{"formula": "MgLiCl3", "sg": "#12", "xc": "LDA", "depth of absorption at 30.4 nm by TDDFT [nm]": 371.4, "depth of absorption at 58.4 nm by TDDFT [nm]": 11.9, "reflectance at 30.4 nm by TDDFT [%]": 0.25, "reflectance at 58.4 nm by TDDFT [%]": 8.1, "depth of absorption at 30.4 nm over that at 58.4 nm": 31.3}
{"formula": "MnBeCs2Cl6", "sg": "#225", "xc": "LDA", "depth of absorption at 30.4 nm by TDDFT [nm]": 115.0, "depth of absorption at 58.4 nm by TDDFT [nm]": 8.2, "reflectance at 30.4 nm by TDDFT [%]": 0.50, "reflectance at 58.4 nm by TDDFT [%]": 17.2, "depth of absorption at 30.4 nm over that at 58.4 nm": 14.0}
{"formula": "Eu2H3Cl", "sg": "#164", "xc": "LDA", "depth of absorption at 30.4 nm by TDDFT [nm]": 24.8, "depth of absorption at 58.4 nm by TDDFT [nm]": 13.5, "reflectance at 30.4 nm by TDDFT [%]": 0.88, "reflectance at 58.4 nm by TDDFT [%]": 2.8, "depth of absorption at 30.4 nm over that at 58.4 nm": 1.8}
{"formula": "GaAlO3", "sg": "R3c", "xc": "r²SCAN", "depth of absorption at 30.4 nm by TDDFT [nm]": 18.4, "depth of absorption at 58.4 nm by TDDFT [nm]": 5.2, "reflectance at 30.4 nm by TDDFT [%]": 1.07, "reflectance at 58.4 nm by TDDFT [%]": 27.9}